First-principles data

We ran DFT (r2SCAN) on the (210) surface of ScWSi in Pnma (slab: large) and found that its energy of oxygen adsorption with the regularized-restored SCAN (r²SCAN) functional is -2.43 eV.